We ran r²SCAN on hexagonal RuNb3S6 in P6322, no. 182 and found that its per-atom electron population of the occupied Ru(4d) states is 7.0, its EF-referenced center of mass of the occupied Ru 4d partial DOS is -2.99 eV, its per-atom electron population of the occupied Nb(4d) states is 4.2, its per-atom electron population of the occupied S(3p) states is 4.4 and its EF-referenced center of mass of the occupied S 3p partial DOS is -4.60 eV.
We ran r²SCAN on Ti4Co3Rh in R-3m and found that its per-atom electron population of the occupied Ti(3d) states is 2.9, its EF-referenced center of mass of the occupied Ti 3d partial DOS is -2.40 eV, its per-atom electron population of the occupied Co(3d) states is 7.8, its EF-referenced center of mass of the occupied Co 3d partial DOS is -2.66 eV, its per-atom electron population of the occupied Rh(4d) states is 8.3 and its EF-referenced center of mass of the occupied Rh 4d partial DOS is -3.79 eV.